compound & space group & system & method & result \\
\hline
BaAg4Au8 & I4/mmm & - & r2SCAN & minimum Ag–Au interatomic distance 2.78 Å; Au–Au nearest-neighbor distance 2.83 Å; minimum Ba–Au interatomic distance 3.33 Å \\
monoclinic Tl$_{2}$V$_{3}$Br$_{8}$ (thallium vanadium bromide) & C2/m & - & HSE06 & max. abs. magnetic moment per V atom (within atomic spheres) 2.58 μ_B \\
tetragonal Au-Cu-Li compound AuCu$_{2}$Li & I$\bar{4}$m2 & +1.6% equibiaxial strain in (110) & PET-OMAD-S (machine-learned potential) & average volume per atom 13 Å3/atom \\
CsSnI4 & Cmcm & - & r²SCAN+rVV10 & ρλ along the worst axis 592 ×10⁻¹⁶ Ω m² \\